DFT results

crystal & symmetry & functional & result \\
\hline
tetragonal NaNbO₃ & P4/mbm, #127 & r²SCAN & shear modulus 112 GPa; Young's modulus 269 GPa \\
Ca-In-Sn-Bi compound CaInSnBi & Pmmm, #47 & r2SCAN+rVV10 & shear modulus 12.9 GPa; Young's modulus 35.4 GPa; Poisson ratio 0.37; density 7.28 g/cm³; hydrostatic bulk modulus 45.9 GPa; universal anisotropy index 0.99 \\
CrP2O7 & P21 & r2SCAN+U+rVV10 & shear modulus 47 GPa; Young's modulus 114 GPa \\
Zr₂TaNbGe₂ (zirconium tantalum niobium germanide) & Immm, #71 & r²SCAN & shear modulus 72.5 GPa; Young's modulus 188 GPa; Poisson ratio 0.30; density 8.94 g/cm³; hydrostatic bulk modulus 154 GPa; universal anisotropy index 2.8 \\
Ca3Ni4Ga4 & I-43m & r²SCAN & shear modulus 41 GPa; Young's modulus 106 GPa \\
Ca-Au-Ga compound CaAu₂Ga₂ & P4/nmm, #129 & r²SCAN & shear modulus 23.3 GPa; Young's modulus 64.1 GPa; Poisson ratio 0.37; density 9.40 g/cm³; hydrostatic bulk modulus 83.9 GPa; universal anisotropy index 0.27 \\
SrCu₂Si (strontium copper silicide) & Pmmn, #59 & r²SCAN & shear modulus 32.6 GPa; Young's modulus 83.9 GPa; Poisson ratio 0.29; density 5.18 g/cm³; hydrostatic bulk modulus 64.2 GPa; universal anisotropy index 0.75 \\
Ti₅NbC₅ (titanium niobium carbide) & C2/m, #12 & r²SCAN & shear modulus 167 GPa; Young's modulus 406 GPa \\
Li2TeS3 & P21/c & r2SCAN+rVV10 & shear modulus 22 GPa; Young's modulus 52 GPa \\
Mo₂GaC MAX phase & - & r²SCAN & shear modulus 101.3 GPa; Young's modulus 261 GPa \\
BaCa₂Zn₂Ge₂ (barium calcium zinc germanide) & R3̄m, #166 & r²SCAN & shear modulus 25.0 GPa; Young's modulus 62.0 GPa; Poisson ratio 0.24; density 4.68 g/cm³; hydrostatic bulk modulus 39.2 GPa; universal anisotropy index 1.8 \\
Al(AsF₆)F₂ & C2/m, #12 & r²SCAN & shear modulus 26 GPa; Young's modulus 65 GPa \\
V-Ni-Pd compound V₂NiPd₃ & Pmm2, #25 & r²SCAN & shear modulus 77.8 GPa; Young's modulus 204 GPa; Poisson ratio 0.31; density 9.73 g/cm³; hydrostatic bulk modulus 181 GPa; universal anisotropy index 1.3 \\
Sc₃Se₂S₂ & C2/m, #12 & r2SCAN+rVV10 & shear modulus 46 GPa; Young's modulus 112 GPa \\
YI₂ (yttrium iodide) & P3̄m1, #164 & r2SCAN+rVV10 & shear modulus 11 GPa; Young's modulus 28 GPa \\
HgVO₃ (mercury vanadium oxide) & P1̄, #2 & r2SCAN+rVV10 & shear modulus 22.4 GPa; Young's modulus 58.8 GPa; Poisson ratio 0.31; density 7.09 g/cm³; hydrostatic bulk modulus 39.5 GPa; universal anisotropy index 3.3 \\